Within LDA+U, NiSr3O (space group Pm-3m) is found to have a DOS within ~0.2 eV of EF of 0.543 states/eV per atom, an isotropic shear modulus μ (Hill approximation) of 25.00 GPa, a VRH-averaged elastic modulus E of 64.24 GPa, an elastic modulus C11 of 90.74 GPa, an elastic modulus C12 of 29.23 GPa and an elastic modulus C44 of 21.76 GPa.
NiB4 (space group R-3m) ((0001) plane strained biaxially by -2%) was studied in HSE06, where its DOS within ~0.2 eV of EF equals 0.093 states/eV per atom, its energy relative to the unstrained structure equals 7.683 meV/atom and its average in-plane stress (σxx + σyy)/2 (tensile > 0) equals -8.713 GPa.
Within r2SCAN+rVV10, the (10-10) surface plane of NiPtY (space group P-62m) (5.9 Å slab) is found to have a DOS within ~0.2 eV of EF of 0.876 states/eV per atom.
Within optB86b-vdW, Ru2GeZn (space group P4/mmm) is found to have a DOS within ~0.2 eV of EF of 1.052 states/eV per atom and an avg. Fermi velocity vF of 3.563 10⁵ m/s.
Cu3PbO2Se2 (space group Fmm2) was studied in GGA-PBEsol, where its DOS within ~0.2 eV of EF equals 0.316 states/eV per atom.
VHfS3Se (space group P3m1) was studied in vdW-DF-cx, where its DOS within ~0.2 eV of EF equals 0.304 states/eV per atom, its spin polarization near EF equals 60.03 % and its maximum spin magnetic moment on a single atom equals 1.079 Bohr magnetons.
Within optB88-vdW, Co4TiGe3 (space group I4/mmm) is found to have a DOS within ~0.2 eV of EF of 0.931 states/eV per atom, a spin polarization near EF of -47.59 % and a maximum spin magnetic moment on a single atom of 0.646 Bohr magnetons.
GaNb4GeC2 (space group P-6m2) was studied in rSCAN, where its DOS within ~0.2 eV of EF equals 0.368 states/eV per atom.
Within LDA, AlAgZr (space group P-6m2) (uniaxial [0001] strain of +1.5%) is found to have a DOS within ~0.2 eV of EF of 0.680 states/eV per atom and an avg. Fermi velocity vF of 3.694 10⁵ m/s.
Re2MoS5Te (space group P3m1) was studied in HSE06+D3(BJ), where its DOS within ~0.2 eV of EF equals 0.326 states/eV per atom, its spin polarization near EF equals 18.87 % and its maximum spin magnetic moment on a single atom equals 0.764 Bohr magnetons.
ordered Ga0.6In0.4Bi (space group I-4m2) was studied in r2SCAN+SOC, where its DOS within ~0.2 eV of EF equals 0.121 states/eV per atom.
Within HSEsol, SnAgLu2 (space group Fm-3m) is found to have a DOS within ~0.2 eV of EF of 0.618 states/eV per atom and an avg. Fermi velocity vF of 4.713 10⁵ m/s.